First-principles data

Rb2CrO3 (C2/c) | r2SCAN+U shifted to the HSE06 gap | refractive index extrapolated to infinite wavelength: 1.83 | electronic dielectric constant: 3.35 | refractive index n (λ = 589 nm): 1.87 | Δn (long-wavelength limit): 0.133 | optical birefringence at 589 nm: 0.150 | Abbe value: 29
NaAlSe2 (I4/mcm) | r2SCAN shifted to the HSE06 gap | refractive index extrapolated to infinite wavelength: 2.29 | electronic dielectric constant: 5.24 | refractive index n (λ = 589 nm): 2.40 | Δn (long-wavelength limit): 0.129 | optical birefringence at 589 nm: 0.145 | Abbe value: 16
LiAc4Ti3O12 (P-1) | r2SCAN+U shifted to the HSE06 gap | refractive index extrapolated to infinite wavelength: 2.27 | electronic dielectric constant: 5.14 | refractive index n (λ = 589 nm): 2.37 | Δn (long-wavelength limit): 0.122 | optical birefringence at 589 nm: 0.884 | direct absorption onset at α = 1 μm⁻¹: 1.87 eV
C12H10Cd2N16 (P-1) | r2SCAN+rVV10 shifted to the HSE06 gap | refractive index extrapolated to infinite wavelength: 1.97 | electronic dielectric constant: 3.90 | refractive index n (λ = 589 nm): 2.12 | Δn (long-wavelength limit): 0.625 | optical birefringence at 589 nm: 0.803 | direct absorption onset at α = 1 μm⁻¹: 2.61 eV
Hf3SiO8 (I-42m) | r2SCAN shifted to the HSE06 gap | refractive index extrapolated to infinite wavelength: 2.01 | electronic dielectric constant: 4.05 | refractive index n (λ = 589 nm): 2.04 | Δn (long-wavelength limit): 0.051 | optical birefringence at 589 nm: 0.055 | Abbe value: 55
SrV13O18 (P1) | r2SCAN+U shifted to the HSE06 gap | refractive index extrapolated to infinite wavelength: 2.66 | electronic dielectric constant: 7.10 | refractive index n (λ = 589 nm): 3.60 | Δn (long-wavelength limit): 0.332 | optical birefringence at 589 nm: 1.780 | direct absorption onset at α = 1 μm⁻¹: 1.67 eV
LiSbSeS (Cc) | r2SCAN shifted to the HSE06 gap | refractive index extrapolated to infinite wavelength: 5.29 | electronic dielectric constant: 28.0 | Δn (long-wavelength limit): 3.890 | optical birefringence at 589 nm: 1.395 | direct absorption onset at α = 1 μm⁻¹: 0.32 eV
Mg2In2S5 (P-3m1) | r2SCAN+rVV10 shifted to the HSE06 gap | refractive index extrapolated to infinite wavelength: 2.33 | electronic dielectric constant: 5.41 | refractive index n (λ = 589 nm): 2.47 | Δn (long-wavelength limit): 0.168 | optical birefringence at 589 nm: 0.219 | direct absorption onset at α = 1 μm⁻¹: 2.49 eV
C13H3BBr6F2N2S (P-1) | r2SCAN+rVV10 shifted to the HSE06 gap | refractive index extrapolated to infinite wavelength: 2.04 | electronic dielectric constant: 4.16 | Δn (long-wavelength limit): 0.624 | optical birefringence at 589 nm: 3.772 | direct absorption onset at α = 1 μm⁻¹: 1.94 eV | calculated offset of the absorption onset above the band gap: 0.05 eV
Cs3TlO3 (C2/m) | r2SCAN+rVV10 shifted to the HSE06 gap | refractive index extrapolated to infinite wavelength: 1.92 | electronic dielectric constant: 3.68 | refractive index n (λ = 589 nm): 2.00 | Δn (long-wavelength limit): 0.098 | optical birefringence at 589 nm: 0.119 | Abbe value: 14
Li2TeI6 (R-3) | r2SCAN+rVV10 shifted to the HSE06 gap | refractive index extrapolated to infinite wavelength: 2.69 | electronic dielectric constant: 7.24 | refractive index n (λ = 589 nm): 3.26 | Δn (long-wavelength limit): 0.053 | optical birefringence at 589 nm: 0.123 | direct absorption onset at α = 1 μm⁻¹: 2.59 eV
Mn3In2F8 (C2/m) | r2SCAN+U+rVV10 shifted to the HSE06 gap | refractive index extrapolated to infinite wavelength: 1.71 | electronic dielectric constant: 2.91 | refractive index n (λ = 589 nm): 1.77 | Δn (long-wavelength limit): 0.094 | optical birefringence at 589 nm: 0.127 | Abbe value: 15
LiMgHgF6 (C2/c) | r2SCAN shifted to the HSE06 gap | refractive index extrapolated to infinite wavelength: 2.20 | electronic dielectric constant: 4.85 | Δn (long-wavelength limit): 0.309 | optical birefringence at 589 nm: 1.274 | direct absorption onset at α = 1 μm⁻¹: 1.58 eV
PbTi4(PO4)6 (R-3) | r2SCAN shifted to the HSE06 gap | refractive index extrapolated to infinite wavelength: 1.86 | electronic dielectric constant: 3.48 | refractive index n (λ = 589 nm): 1.92 | Δn (long-wavelength limit): 0.036 | optical birefringence at 589 nm: 0.040 | Abbe value: 23
C13H12Br2N2Zn (P-1) | r2SCAN+rVV10 shifted to the HSE06 gap | refractive index extrapolated to infinite wavelength: 1.90 | electronic dielectric constant: 3.60 | refractive index n (λ = 589 nm): 2.07 | Δn (long-wavelength limit): 0.487 | optical birefringence at 589 nm: 0.813 | direct absorption onset at α = 1 μm⁻¹: 2.55 eV
PbCeWO6 (P-31c) | r2SCAN shifted to the HSE06 gap | refractive index extrapolated to infinite wavelength: 2.25 | electronic dielectric constant: 5.08 | refractive index n (λ = 589 nm): 2.36 | Δn (long-wavelength limit): 0.177 | optical birefringence at 589 nm: 0.198 | direct absorption onset at α = 1 μm⁻¹: 3.15 eV
Li7NbN4 (P4_2/nmc) | r2SCAN shifted to the HSE06 gap | refractive index extrapolated to infinite wavelength: 2.18 | electronic dielectric constant: 4.77 | refractive index n (λ = 589 nm): 2.27 | Δn (long-wavelength limit): 0.014 | optical birefringence at 589 nm: 0.019 | Abbe value: 20
PbZr(BO3)2 (R-3c) | r2SCAN shifted to the HSE06 gap | refractive index extrapolated to infinite wavelength: 1.94 | electronic dielectric constant: 3.76 | refractive index n (λ = 589 nm): 1.98 | Δn (long-wavelength limit): 0.068 | optical birefringence at 589 nm: 0.071 | Abbe value: 34
NH4NiMoSe4 (P1) | r2SCAN+rVV10 shifted to the HSE06 gap | refractive index extrapolated to infinite wavelength: 3.06 | electronic dielectric constant: 9.35 | refractive index n (λ = 589 nm): 2.63 | Δn (long-wavelength limit): 0.548 | optical birefringence at 589 nm: 0.504 | direct absorption onset at α = 1 μm⁻¹: 1.44 eV
HgCdBr4 (P-4m2) | r2SCAN+rVV10 shifted to the HSE06 gap | refractive index extrapolated to infinite wavelength: 2.00 | electronic dielectric constant: 4.02 | refractive index n (λ = 589 nm): 2.10 | Δn (long-wavelength limit): 0.029 | optical birefringence at 589 nm: 0.024 | Abbe value: 12
Na2AgCuF8 (P-1) | r2SCAN shifted to the HSE06 gap | refractive index extrapolated to infinite wavelength: 1.60 | electronic dielectric constant: 2.57 | refractive index n (λ = 589 nm): 1.64 | Δn (long-wavelength limit): 0.338 | optical birefringence at 589 nm: 0.380 | Abbe value: 21
KV(HPO3)2 (Cmc2_1) | r2SCAN+U shifted to the HSE06 gap | refractive index extrapolated to infinite wavelength: 1.65 | electronic dielectric constant: 2.73 | refractive index n (λ = 589 nm): 1.67 | Δn (long-wavelength limit): 0.075 | optical birefringence at 589 nm: 0.087 | Abbe value: 36
Rb2AuAs (Cmcm) | r2SCAN+rVV10 shifted to the HSE06 gap | refractive index extrapolated to infinite wavelength: 2.60 | electronic dielectric constant: 6.73 | refractive index n (λ = 589 nm): 3.22 | Δn (long-wavelength limit): 0.510 | optical birefringence at 589 nm: 0.790 | direct absorption onset at α = 1 μm⁻¹: 2.07 eV
In3ThCl7 (Cm) | r2SCAN+rVV10 shifted to the HSE06 gap | refractive index extrapolated to infinite wavelength: 2.04 | electronic dielectric constant: 4.17 | refractive index n (λ = 589 nm): 2.14 | Δn (long-wavelength limit): 0.106 | optical birefringence at 589 nm: 0.154 | Abbe value: 14